Computed values

r2SCAN+rVV10 predicts that YRhIn in P-62m, no. 189 has a cell volume V of 187.7 Å³ and a number of atoms in the cell of 9.
GGA-PBEsol predicts that CsCdHgGaSe4 in C2 has a cell volume V (16 atoms) of 487.0 Å³.
SevenNet-0 (machine-learned potential) gives YAgOSe in I41md, no. 109 a cell volume V (Z = 4) of 311.9 Å³.
LDA+U predicts that Al2O3 (aluminum oxide) in P63/mmc, no. 194 has a cell volume V (Z = 2) of 89.05 Å³.
GGA-PBEsol predicts that Sr2PbSnO in P4/mmm, no. 123 has a cell volume V of 128.6 Å³ and a number of formula units Z of 1.
HSE06+D3 gives P4O7Se in P21/c a cell volume V of 763.2 Å³ and a number of formula units Z of 4.
PET-OMAD-S (machine-learned potential) predicts that CsCl-type rubidium bromide has a cell volume V (Z = 1) of 67.59 Å³.
r²SCAN predicts that CdZnSc4O8 in F-43m, no. 216 has a cell volume V of 704.0 Å³ and a number of atoms in the cell of 56.
PET-MAD-S 1.6 (machine-learned potential) predicts that InGa2AlAs4 in P3m1 has a cell volume V (8 atoms) of 193.8 Å³.
r²SCAN predicts that Mg3SbAs in R-3, no. 148 has a cell volume V (hexagonal axes, 30 atoms) of 752.4 Å³.
PET-OMat-S (machine-learned potential) gives AlSb (aluminum antimonide) a cell volume V (8 atoms) of 241.8 Å³ and a volume per atom of 30.23 Å³.
r2SCAN+rVV10 predicts that CaAl3(NO2)F12 in Cmcm, no. 63 has a cell volume V of 1073 Å³ and a number of atoms in the cell of 76.
vdW-DF3-opt1 predicts that HgCl2 (mercury(II) chloride) in P3m1, no. 156 has a cell volume V (9 atoms) of 225.1 Å³ and a volume per atom of 25.01 Å³.
r2SCAN+rVV10 predicts that Zn3In2S6 in P3m1 has a cell volume V (Z = 1) of 232.6 Å³.
r²SCAN predicts that BaHg2(AsO4)2 in P-1, no. 2 has a cell volume V (Z = 1) of 214.6 Å³ and a volume per atom of 16.51 Å³.
GGA-PBE gives Hf4TaNb3Re4 in P2/m, no. 10 a cell volume V of 224.0 Å³ and a number of atoms in the cell of 12.